Simulation summary

HSE06, with r²SCAN's spin-orbit correction gives ordered BeGeAs1.5P0.5 [C2] a theoretical cell absorber E_g of 1.25 eV.